When a hexagonal BN(0001)/monoclinic As2Se3(010) junction is calculated with r²SCAN+rVV10 with HSE06 band edges, the valence band step from As2Se3 to BN is -0.981 eV and the conduction band step from As2Se3 to BN is 2.57 eV.
We ran r²SCAN+rVV10 with HSE06 band edges on Fm-3m NaCl(110) on Fd-3m Ge(110), fit 4 and found that its valence band step from Ge to NaCl is -4.37 eV and its conduction band step from Ge to NaCl is 1.65 eV.
We ran r²SCAN+rVV10 with HSE06 band edges on a β-KBiS2(10-14)/hexagonal WSe2(0001) junction and found that its valence band step from WSe2 to KBiS2 is -0.101 eV.
When a rhombohedral KLaO2(10-11)/tetragonal SnO2(100) junction, lattice match 2 is calculated with r²SCAN+rVV10 with HSE06 band edges, the valence band step from SnO2 to KLaO2 is 2.51 eV and the conduction band step from SnO2 to KLaO2 is 4.78 eV.
When a tetragonal SmSF(001)/cubic BP(110) junction is calculated with r²SCAN+rVV10 with HSE06 band edges (remark: 4f levels left out), the valence band step from BP to SmSF is -1.64 eV and the conduction band step from BP to SmSF is -1.55 eV.
We ran r²SCAN+rVV10 with HSE06 band edges on a hexagonal CaIn2P2(10-10)/P-AuBr(001) junction and found that its valence band step from AuBr to CaIn2P2 is 1.88 eV and its conduction band step from AuBr to CaIn2P2 is 0.52 eV.
When Pmn21 Cu2CdGeS4(110) on Pn-3m Cu2O(111) is calculated with r²SCAN+rVV10 with HSE06 band edges, the valence band step from Cu2O to Cu2CdGeS4 is 0.0193 eV and the conduction band step from Cu2O to Cu2CdGeS4 is -0.235 eV.
When a cubic CdSe(110)/tetragonal Ba2ZrO4(110) junction, lattice match 3 is calculated with r²SCAN+rVV10 with HSE06 band edges, the valence band step from Ba2ZrO4 to CdSe is 1.48 eV and the conduction band step from Ba2ZrO4 to CdSe is -1.74 eV.
We ran r²SCAN+rVV10 with HSE06 band edges on Pnma LaFeO3(100) on P-4m2 AlGaAs2(112) [zincblende (110)] and found that its valence band step from AlGaAs2 to LaFeO3 is -2.64 eV and its conduction band step from AlGaAs2 to LaFeO3 is -0.731 eV.
When a tetragonal AlInP2(112) [zincblende (110)]/tetragonal InGaP2(100) [zincblende (110)] junction, lattice match 4 is calculated with HSE06 (remark: not checked against measurements), the valence band step from InGaP2 to AlInP2 is -0.26 eV and the conduction band step from InGaP2 to AlInP2 is 0.13 eV.
When a tetragonal CdZnTe2(112) [zincblende (110)]/rutile CoF2(100) junction, lattice match 3 is calculated with r²SCAN+rVV10 with HSE06 band edges, the valence band step from CoF2 to CdZnTe2 is 1.90 eV and the conduction band step from CoF2 to CdZnTe2 is -1.54 eV.
When a tetragonal AlInAs2(100) [zincblende (110)]/pyrochlore Gd2Ti2O7(110) junction is calculated with r²SCAN+rVV10 with HSE06 band edges (remark: 4f levels left out), the valence band step from Gd2Ti2O7 to AlInAs2 is 2.35 eV and the conduction band step from Gd2Ti2O7 to AlInAs2 is -0.75 eV.
When a trigonal SiO2(01-11)/cubic C(110) junction is calculated with r²SCAN+rVV10 with HSE06 band edges, the valence band step from C to SiO2 is -2.70 eV.
When a tetragonal AgGaSe2(110)/tetragonal ScVO4(101) junction is calculated with r²SCAN+rVV10 with HSE06 band edges, the valence band step from ScVO4 to AgGaSe2 is 2.18 eV and the conduction band step from ScVO4 to AgGaSe2 is -0.57 eV.
Experiment gives the interface of AlSb with InAs a valence band offset of 0.13 eV (in size). When a cubic InAs(110)/cubic AlSb(110) junction is calculated with HSE06, the valence band step from AlSb to InAs is -0.26 eV.
We ran r²SCAN+rVV10 with HSE06 band edges on a cubic SrS(100)/cubic AlAs(100) junction and found that its valence band step from AlAs to SrS is -1.68 eV and its conduction band step from AlAs to SrS is -0.24 eV.
When a tetragonal BaS3(101)/cubic Ge(111) junction is calculated with r²SCAN+rVV10 with HSE06 band edges, the valence band step from Ge to BaS3 is -0.788 eV and the conduction band step from Ge to BaS3 is 0.993 eV.
We ran r²SCAN+rVV10 with HSE06 band edges on a monoclinic Y2SiO5(11-1)/TiSi2-type RuAl2(001) junction and found that its valence band step from RuAl2 to Y2SiO5 is -4.33 eV and its conduction band step from RuAl2 to Y2SiO5 is 1.63 eV.
When a hexagonal Li3P(0001)/InSe(0001) (P63/mmc) junction is calculated with r²SCAN+rVV10 with HSE06 band edges, the valence band step from InSe to Li3P is 1.26 eV and the conduction band step from InSe to Li3P is 1.42 eV.
When Fm-3m MgSe(100) on P21/c La2Si2O7(011) is calculated with r²SCAN+rVV10 with HSE06 band edges, the valence band step from La2Si2O7 to MgSe is 2.97 eV and the conduction band step from La2Si2O7 to MgSe is -1.44 eV.
We ran r²SCAN+rVV10 with HSE06 band edges on a cubic BaO(100)/trigonal La2O3(0001) junction and found that its valence band step from La2O3 to BaO is 0.675 eV and its conduction band step from La2O3 to BaO is -1.37 eV.
When an orthorhombic Sr2Ge(001)/M'-GdTaO4(001) junction is calculated with r²SCAN+rVV10 with HSE06 band edges (remark: 4f levels left out), the valence band step from GdTaO4 to Sr2Ge is 5.09 eV and the conduction band step from GdTaO4 to Sr2Ge is 0.27 eV.
When a trigonal CaZn2P2(0001)/monoclinic TiS3(001) junction is calculated with r²SCAN+rVV10 with HSE06 band edges, the valence band step from TiS3 to CaZn2P2 is 0.677 eV and the conduction band step from TiS3 to CaZn2P2 is 1.09 eV.
We ran r²SCAN+rVV10 with HSE06 band edges on a hexagonal BN(0001)/tetragonal Ga2AsP(100) [zincblende (110)] junction and found that its valence band step from Ga2AsP to BN is -1.92 eV and its conduction band step from Ga2AsP to BN is 1.83 eV.